Calculated properties

Crystal	Space group	System	Theory	Remark	Result
La₃Rh₉SiB₅	P6̄2m, #189	spin-orbit: if heavy	isotropic Eliashberg theory in r2SCAN	-	superconducting temperature by isotropic Eliashberg theory in r2SCAN, with any correction for spin-orbit coupling 3.5 K
C24H12Cl4N4O2S8	P-1	-	HSE	-	calculated band gap 0.00 eV
NbPtGe	P6₃mc, #186	-	HSE	-	volume 16.0 Å³ per atom
MgTaCo₂	Fm3̄m, #225	-	r²SCAN	-	interband ε2 (0.5 eV) 14; interband ε2 (0.75 eV) 12; interband ε2 (1 eV) 14; interband ε2 (1.25 eV) 20; interband ε2 (1.5 eV) 23; interband ε2 (2 eV) 24
CuAu-ordered InGaP₂	P4̄m2, #115	-	r²SCAN	-	elastic constant (C11) 142 GPa; elastic constant (C12) 29.1 GPa; elastic constant (C13) 57.1 GPa; elastic constant (C33) 119 GPa; elastic constant (C44) 55.9 GPa; elastic constant (C66) 29.2 GPa
CuSc₂Te₂F₄	Pmm2, #25	-	r2SCAN+rVV10	-	energy of formation -2.77 eV per atom
Bi₄SiSe₇	P3̄m1, #164	electrons	r2SCAN + spin-orbit coupling	The undoped crystal's own electrons and holes change the coefficient by 10 μV/K or more up to 10¹⁸ per cm³ at 300 K, up to 10¹⁹ at 600 K and up to 10²⁰ at 900 K, and the second set's often at heavier doping and lower temperature too. Those values hang on the gap, and on giving electrons and holes the same relaxation time. r2SCAN usually makes a gap too narrow. HSE06 gives these bands a gap of 0.22 eV	Seebeck coefficient at 600 K (doping 1e+18 per cm³) -88 μV/K; Seebeck coefficient at 600 K (doping 1e+19 per cm³) -111 μV/K; Seebeck coefficient at 600 K (doping 1e+20 per cm³) -91 μV/K
Li₅Nb₅WO₁₈	P1, #1	-	r2SCANh	-	calculated band gap 5.17 eV
MnSnSb₂O₈	Cmmm, #65	at 300 K	r2SCAN+U	-	lattice thermal conductivity within one 100 nm grain (a) 14 W/(m K); lattice thermal conductivity within one 100 nm grain (b) 9.5 W/(m K); lattice thermal conductivity within one 100 nm grain (c) 17 W/(m K)
monticellite (calcium magnesium orthosilicate)	Pnma, #62	at 600 K	r²SCAN	-	lattice thermal conductivity 3.6 W/(m K); isotopically pure lattice thermal conductivity 3.6 W/(m K); lattice thermal conductivity in 100 nm grains 3.1 W/(m K); lattice thermal diffusivity 1.2 mm²/s; isochoric heat capacity 3.05 MJ/(m³ K); heat capacity weighted anharmonic linewidth percent of frequency 3.5
Sr₂SbO₂Te₂	C2/m, #12	-	r2SCAN+rVV10	-	unscreened plasma energy of free electrons 2.09 eV; least unscreened plasma energy over polarisations 0.43 eV; lowest plasmon 1.00 eV; interband onset 1.32 eV; width of clear window above plasmon 0.32 eV; sunlight absorbed by an opaque piece 71 %
TiPt2S2Se4	P3m1	-	vdW-DF-cx	-	energy of formation -0.74 eV per atom
In₅Te₆	C2/m, #12	-	GGA-PBEsol	without LO-TO splitting	top optical phonon 139 cm⁻¹
ZrO₀.₅₁₃S₁.₄₈₇	P3̄m1, #164	random alloy	r2SCAN+rVV10	-	mixing energy 22.7 meV/atom; interaction parameter 0.179 eV per shared site; density 3.77 g/cm³; volume above Vegard's law 6.3 %
InGaZnO₄ (indium gallium zinc oxide)	P2/m, #10	O monovacancy next to an In monovacancy, an ordered alloy	HSE	the host may rearrange around v_In–v_O(+2); a lower state of v_In–v_O(+2) may be missing; the host may rearrange around v_In(0)	binding energy (positive if they attract) (Fermi level at the valence band's top) 1.16 eV
Ta3MnFe2	P4/mmm	-	GGA-PBEsol	-	lowest optical phonon at the zone centre (negative if imaginary) 76.46 cm⁻¹
RhZn₃Sb₃	Pnma, #62	-	r2SCAN+rVV10	-	volume 20.4 Å³ per atom
V7Ni	Im-3m	-	PET-OMat-S (machine-learned potential)	-	bulk modulus 182 GPa
Ti₅Zn₂Sn	I4/mmm, #139	-	r²SCAN	-	unscreened plasma energy of free electrons 3.16 eV; least unscreened plasma energy over polarisations 2.35 eV; lowest plasmon 15.58 eV; sunlight absorbed by an opaque piece 43 %; daylight through a 10 nm film 25 %; width of hyperbolic range 0.00 eV
InGeSe	R3̄m, #166	at 600 K	r2SCAN+rVV10	-	lattice thermal conductivity (a) 7.1 W/(m K); lattice thermal conductivity (b) 7.1 W/(m K); lattice thermal conductivity (c) 0.93 W/(m K)
AcGaHfO5	C2/c	-	r²SCAN	-	electrons per atom (filled shells, Ga 4s) 0.5; band centre from the valence band top (filled shells, Ga 4s) -5.09 eV; electrons per atom (filled shells, Ga 4p) 0.7; band centre from the valence band top (filled shells, Ga 4p) -2.91 eV; electrons per atom (filled shells, Ac 6d) 1.0; band centre from the valence band top (filled shells, Ac 6d) -2.21 eV
SrAuO₂	C2/m, #12	-	the try's gap plus its shift to 300 K, by r2SCAN's harmonic phonons, and in part a learned potential's expansion of a structure that it relaxed and DFT didn't	-	band gap at 300 K, with r2SCAN's phonons 1.43 eV
Cs2TiI2Br4	I4/mmm	-	r2SCAN+rVV10	-	nearest neighbours (Ti–Br) 2.51 Å; nearest neighbours (Ti–I) 2.78 Å; nearest neighbours (Cs–Br) 3.85 Å
SiP2S6	R3	-	r2SCAN + spin-orbit coupling	-	valence spin splitting 6 meV; conduction spin splitting 0.00 meV